{"compound": "AgPd₂F₁₁", "space_group": "Ibam, no. 72", "method": "r2SCAN+rVV10", "mean Bader basin volume (Ag) [Å³]": 18.0, "mean Bader basin volume (Pd) [Å³]": 10.3, "mean Bader basin volume (F) [Å³]": 14.7}
{"compound": "Nb2Ir2SnSi", "space_group": "Pm", "method": "DFT (r2SCAN)", "mean Bader basin volume (Nb) [Å³]": 14.3, "mean Bader basin volume (Ir) [Å³]": 23.8, "mean Bader basin volume (Sn) [Å³]": 19.7, "mean Bader basin volume (Si) [Å³]": 15.6}
{"compound": "CaPtGe", "space_group": "Imm2, no. 44", "method": "DFT (r2SCAN)", "mean Bader basin volume (Ca) [Å³]": 12.9, "mean Bader basin volume (Pt) [Å³]": 26.6, "mean Bader basin volume (Ge) [Å³]": 19.8}
{"compound": "Zr4C3", "space_group": "C2/m", "method": "DFT (r2SCAN)", "mean Bader basin volume (Zr) [Å³]": 14.7, "mean Bader basin volume (C) [Å³]": 15.1}
{"compound": "LiBa₄AuO₆", "space_group": "Cmcm, no. 63", "method": "DFT (r2SCAN)", "mean Bader basin volume (Li) [Å³]": 3.4, "mean Bader basin volume (Ba) [Å³]": 24.2, "mean Bader basin volume (Au) [Å³]": 19.7, "mean Bader basin volume (O) [Å³]": 15.7}
{"compound": "SrCa₃Mg₄Si₈O₂₄", "space_group": "P2, no. 3", "method": "DFT (r2SCAN)", "mean Bader basin volume (Sr) [Å³]": 15.3, "mean Bader basin volume (Ca) [Å³]": 11.7, "mean Bader basin volume (Mg) [Å³]": 4.6, "mean Bader basin volume (Si) [Å³]": 2.8, "mean Bader basin volume (O) [Å³]": 14.7}
{"compound": "LaIrSb", "space_group": "Pnma, no. 62", "method": "DFT (r2SCAN)", "mean Bader basin volume (La) [Å³]": 21.3, "mean Bader basin volume (Ir) [Å³]": 25.6, "mean Bader basin volume (Sb) [Å³]": 23.2}
{"compound": "Sr₂NbMoO₆", "space_group": "Fm-3m, no. 225", "method": "r2SCAN+U", "mean Bader basin volume (Sr) [Å³]": 16.7, "mean Bader basin volume (Nb) [Å³]": 8.7, "mean Bader basin volume (Mo) [Å³]": 11.3, "mean Bader basin volume (O) [Å³]": 13.2}
{"compound": "Ba₃AsBr₂", "space_group": "Immm, no. 71", "method": "r2SCAN+rVV10", "mean Bader basin volume (Ba) [Å³]": 30.4, "mean Bader basin volume (As) [Å³]": 47.6, "mean Bader basin volume (Br) [Å³]": 39.9}
{"compound": "HfRhGa₄", "space_group": "Cmcm, no. 63", "method": "DFT (r2SCAN)", "mean Bader basin volume (Hf) [Å³]": 15.6, "mean Bader basin volume (Rh) [Å³]": 18.9, "mean Bader basin volume (Ga) [Å³]": 16.1}
{"compound": "Ag₇Au₃Al", "space_group": "P3m1, no. 156", "method": "DFT (r2SCAN)", "mean Bader basin volume (Ag) [Å³]": 17.7, "mean Bader basin volume (Au) [Å³]": 21.6, "mean Bader basin volume (Al) [Å³]": 10.3}
{"compound": "HfIrPd₂", "space_group": "P4/mmm, no. 123", "method": "DFT (r2SCAN)", "mean Bader basin volume (Hf) [Å³]": 11.8, "mean Bader basin volume (Ir) [Å³]": 18.9, "mean Bader basin volume (Pd) [Å³]": 15.9}
{"compound": "Pt₂AuIn", "space_group": "P4/mmm, no. 123", "method": "DFT (r2SCAN)", "mean Bader basin volume (Pt) [Å³]": 18.1, "mean Bader basin volume (Au) [Å³]": 17.4, "mean Bader basin volume (In) [Å³]": 13.4}
{"compound": "SrMgZn₁₀", "space_group": "Pmmm, no. 47", "method": "DFT (r2SCAN)", "mean Bader basin volume (Sr) [Å³]": 18.3, "mean Bader basin volume (Mg) [Å³]": 7.9, "mean Bader basin volume (Zn) [Å³]": 17.9}
{"compound": "TaFePt₆", "space_group": "P4/mmm, no. 123", "method": "DFT (r2SCAN)", "mean Bader basin volume (Ta) [Å³]": 11.5, "mean Bader basin volume (Fe) [Å³]": 9.9, "mean Bader basin volume (Pt) [Å³]": 16.6}
{"compound": "NpIn₃", "space_group": "Pm-3m, no. 221", "method": "DFT (r2SCAN)", "mean Bader basin volume (Np) [Å³]": 23.7, "mean Bader basin volume (In) [Å³]": 25.4}